Calculated properties

When ScTiCoNi (No. 216) is calculated with DFT (r2SCAN), the magnetic moment per atom is 0.39 μ_B/atom. When the (11-20) surface of MoCrC (P3m1) (5.9 Å film) is calculated with hybrid DFT (HSE06), the magnetic moment per atom is 0.75 μ_B/atom. When Sc6RuRh (No. 139) is calculated with DFT (r2SCAN), the magnetic moment per atom is 0.40 μ_B/atom. When Sc3Ga4 (Immm) is calculated with DFT-PBEsol, the magnetic moment per atom is 0.00 μ_B/atom. When Sc4GaS5 (No. 166) is calculated with DFT (r2SCAN), the magnetic moment per atom is 0.00 μ_B/atom. We ran DFT (r2SCAN) on AgInSiS4 (No. 82) and found that its magnetic moment per atom is 0.00 μ_B/atom. We ran DFT (r2SCAN) on BaAu2Bi2 (No. 11) and found that its magnetic moment per atom is 0.00 μ_B/atom. When MnGaO3 (No. 63) is calculated with r2SCAN+U, the magnetic moment per atom is 0.00 μ_B/atom. When ZrTi3C2 (No. 164) is calculated with DFT (r2SCAN), the magnetic moment per atom is 0.07 μ_B/atom. We ran r2SCAN+rVV10 on K4FeP2S8 (P-1) and found that its magnetic moment per atom is 0.13 μ_B/atom. We ran DFT (r2SCAN) on Sr2DyOsO6 (No. 12) (remark: 4f moments left out) and found that its magnetic moment per atom is 0.00 μ_B/atom. When CsTa12W14Sb4 (No. 123) is calculated with DFT (r2SCAN), the magnetic moment per atom is 0.00 μ_B/atom. We ran r2SCAN+rVV10 on TcCl3 (C2/m) and found that its magnetic moment per atom is 0.00 μ_B/atom. We ran DFT (r2SCAN) on La2PdSn2 (No. 12) and found that its magnetic moment per atom is 0.04 μ_B/atom. When Na5SiP3 (No. 14) is calculated with hybrid DFT (HSE06), the magnetic moment per atom is 0.00 μ_B/atom. We ran DFT (r2SCAN) on FeCo3 (No. 71) and found that its magnetic moment per atom is 2.15 μ_B/atom.